{"compound": "Sc2MnNi3", "space_group": "Cmmm", "system": "+1.6% uniaxial strain along [001]", "method": "DFT-LDA", "near-Fermi-level density of states (DOS, window half-width ≈ 0.2 eV) [states/eV per atom]": 0.770, "spin polarization around the Fermi energy [%]": -30.37, "maximum atom-resolved spin moment [μB]": 3.188}
{"compound": "MnFe2ZnN", "space_group": "P4/mmm", "system": "+2% biaxial strain parallel to (110)", "method": "rMS-RPBEl", "near-Fermi-level density of states (DOS, window half-width ≈ 0.2 eV) [states/eV per atom]": 0.502, "spin polarization around the Fermi energy [%]": -49.15, "maximum atom-resolved spin moment [μB]": 3.393}
{"compound": "TiNbVW", "space_group": "F-43m", "system": "at 4.5 GPa", "method": "HSE", "near-Fermi-level density of states (DOS, window half-width ≈ 0.2 eV) [states/eV per atom]": 1.260, "Fermi-surface average of vF [10⁵ m/s]": 4.740}
{"compound": "ikunolite (Bi4S3)", "method": "r²SCAN", "near-Fermi-level density of states (DOS, window half-width ≈ 0.2 eV) [states/eV per atom]": 0.150}